Compound	Symmetry	Theory	Permittivity at 633 nm (ε1)	Permittivity at 633 nm (ε2)
orthorhombic Ni2Pd4P3	Amm2	r2SCAN meta-GGA	-0.37	19
Ni2AuGa2	P4/mbm	r2SCAN meta-GGA	1.6	24
orthorhombic LaYPd4	Cmcm	r2SCAN meta-GGA	5.4	16
hexagonal YPdBi	P6_3mc	r2SCAN meta-GGA	16	16
SrCaZnSi3	Fmmm	r2SCAN meta-GGA	5.6	5.7
Sc4PdZnAl2	R-3m	r2SCAN meta-GGA	0.41	17
orthorhombic Fe3NiB2	Fmm2	r2SCAN meta-GGA	1.5	21
trigonal Sc8Au2C3N3	P-3m1	r2SCAN meta-GGA	-2.0	15
monoclinic Pd2Pt4Ag	C2/m	r2SCAN meta-GGA	-21	21
ZrRhPdIn	F-43m	r2SCAN meta-GGA	7.5	12
tetragonal Pt2PdSb	P4/mmm	r2SCAN meta-GGA	24	33
tetragonal HfTaNb2	P4/mmm	r2SCAN meta-GGA	-9.0	11